Simulation summary

Au2 Mn1 (space group I4/mmm, no. 139) was studied in r2SCAN, where its distance between the nearest manganese and gold atoms equals 2.78 Å. Within r²SCAN+rVV10, C10H20CaN2O8S2 (space group P-1, no. 2) is found to have a Ca phonon band center of 223 1/cm, a C phonon band center of 834 1/cm, an O phonon band center of 484 1/cm, a N phonon band center of 742 1/cm, a H phonon band center of 1680 1/cm and a S phonon band center of 659 1/cm. F1 O2 Sc1 Sn1 (space group P4mm, no. 99) was studied in r2SCAN, where its principal component of the electric field gradient at the scandium site equals 3.52 ×10²¹ V/m², its Sc quadrupolar asymmetry parameter ηQ equals 0.00, its unsigned quadrupole coupling constant (QCC) of Sc equals 18.7 MHz, its highest nuclear quadrupole resonance frequency of scandium equals 4.01 MHz, its principal component of the electric field gradient at the tin site equals -13.4 ×10²¹ V/m² and its Sn quadrupolar asymmetry parameter ηQ equals 0.00. Bi1 La1 O8 V2 (space group I-4m2, no. 119) was studied in HSE06, where its net magnetic moment μ equals 0.0 μB/atom. Within r²SCAN+rVV10, the (10-2) surface of Bi3SbS6 (space group P21/m) is found to have a surface ionization potential (IP) of 5.5 eV. The (0001) surface of 4H-Ag (space group P63/mmc) (slab: large) was studied in RPBE (remark: relaxed again to a volume 8% larger than its try's), where its ΔE_O (RPBE) equals 2.118 eV. Within r2SCAN, CrB-type scandium monosilicide is found to have a shear modulus G of 76 GPa and a Young's modulus of 185 GPa. The point defect Al_i in monoclinic aluminium niobate was studied in r²SCAN with HSE06 band edges, where its unpaired electron number in the q = +3 state equals 0.00, its unpaired electron number in the q = +2 state equals 1, its unpaired electron number in the q = +1 state equals 0.00 and its unpaired electron number in the q = 0 state equals 1.